* amorphous germanium-tellurium-selenium (43 at.% Ge, 21 at.% Te and 36 at.% Se): r²SCAN+rVV10 (remark: a learned potential made the glass; this method failed its lab check; its conductivities tend to be low) AF thermal conductivity at 600 K 0.168 W/(m K)
* amorphous Al76Ti24 oxide: r²SCAN+rVV10 (remark: a learned potential made the glass; this method failed its lab check; its conductivities tend to be low) AF thermal conductivity at 600 K 1.76 W/(m K)
* amorphous Zr70La30 oxide: r²SCAN+rVV10 (remark: a learned potential made the glass; this method failed its lab check; its conductivities tend to be low) AF thermal conductivity at 600 K 1.01 W/(m K)
* amorphous Zn-Sn-Ga-O (cation ratio Zn:Sn:Ga = 53:38:9): r²SCAN+rVV10 (remark: a learned potential made the glass; this method failed its lab check; its conductivities tend to be low) AF thermal conductivity at 100 K 0.459 W/(m K), AF thermal conductivity at 150 K 0.602 W/(m K), AF thermal conductivity at 200 K 0.699 W/(m K), AF thermal conductivity at 250 K 0.766 W/(m K), AF thermal conductivity at 400 K 0.869 W/(m K), AF thermal conductivity at 500 K 0.900 W/(m K)
* amorphous Nb48Hf26Y20Zr6 oxide: r²SCAN+rVV10 (remark: a learned potential made the glass; this method failed its lab check; its conductivities tend to be low) AF thermal conductivity at 100 K 0.416 W/(m K), AF thermal conductivity at 150 K 0.567 W/(m K), AF thermal conductivity at 200 K 0.677 W/(m K), AF thermal conductivity at 250 K 0.757 W/(m K), AF thermal conductivity at 400 K 0.889 W/(m K), AF thermal conductivity at 500 K 0.931 W/(m K)
* amorphous silicon-antimony-tellurium (15 at.% Si, 9 at.% Sb and 76 at.% Te): r²SCAN+rVV10 (remark: a learned potential made the glass; this method failed its lab check; its conductivities tend to be low) AF thermal conductivity at 600 K 0.117 W/(m K)
* amorphous Ge20Te52S28: r²SCAN+rVV10 (remark: a learned potential made the glass; this method failed its lab check; its conductivities tend to be low) AF thermal conductivity at 100 K 0.118 W/(m K), AF thermal conductivity at 150 K 0.124 W/(m K), AF thermal conductivity at 200 K 0.127 W/(m K), AF thermal conductivity at 250 K 0.128 W/(m K), AF thermal conductivity at 400 K 0.130 W/(m K), AF thermal conductivity at 500 K 0.131 W/(m K)
* amorphous Ge18P7Te75: r²SCAN+rVV10 (remark: a learned potential made the glass; this method failed its lab check; its conductivities tend to be low) AF thermal conductivity at 600 K 0.128 W/(m K)